Crystal & Symmetry & System & Theory & Remark & Result \\
\hline
tetragonal Cu₂AgI₄ & P-42m, no. 111 & -1% biaxial strain in the (110) plane & MACE-MPA-0 (machine-learned potential) & - & E(ε) − E(0) 0.727 meV/atom; half-trace of the in-plane stress tensor (compression negative) -0.351 GPa \\
Ge2N2O & Cmc21 & +3% uniaxial strain along [010] & r2SCAN+D3(BJ)-ATM & - & E(ε) − E(0) 5.618 meV/atom; σ (uniaxial, tension positive) 4.460 GPa \\
AgCu2In5 & Cm & -2.4% biaxial strain in the (001) plane & HSE12 & doubtful & E(ε) − E(0) 6.821 meV/atom \\
rhombohedral magnesium cyanamide (MgCN₂) & R-3m, no. 166 & -3% uniaxial strain along [11-20] & PET-MAD-S 1.6 (machine-learned potential) & - & E(ε) − E(0) 4.008 meV/atom; σ (uniaxial, tension positive) -4.088 GPa \\
Cd2SnSiP4 & I-4 & +2.4% biaxial strain in the (110) plane & r2SCAN & - & E(ε) − E(0) 11.33 meV/atom; half-trace of the in-plane stress tensor (compression negative) 3.178 GPa \\
tetragonal ZnSr₄ & I4/mmm, no. 139 & -1.2% biaxial strain in the (100) plane & PET-OMAD-S (machine-learned potential) & - & E(ε) − E(0) 1.405 meV/atom; half-trace of the in-plane stress tensor (compression negative) -0.461 GPa \\
pyroxene-type GaBiO₃ & - & +1.2% uniaxial strain along [001] & r2SCAN+D4 & - & E(ε) − E(0) 0.443 meV/atom; σ (uniaxial, tension positive) 0.863 GPa \\
monoclinic GaIn₃As₃Sb & Pm, no. 6 & -0.75% uniaxial strain along [001] & r2SCAN & - & E(ε) − E(0) 0.401 meV/atom; σ (uniaxial, tension positive) -0.596 GPa \\